Computed values

## Au3NbTe4 [P-43m]
r²SCAN+rVV10 results
remark: without LO-TO splitting
highest-frequency Γ mode without LO–TO splitting: 225 cm^-1